compound, symmetry, method, colour CIELAB (L*), colour CIELAB (a*), colour CIELAB (b*), colour CIELAB (C*)
Rh3AgZn4, #123, r2SCAN, 80, 0.00, 5, 5
Y2Ni3Si, #194, r2SCAN, 78, -1, 0.00, 1
NiCu4Zn4, #139, r2SCAN, 85, 2, 13, 14
Y6SbP2S3, #12, r2SCAN, 51, -2, -13, 14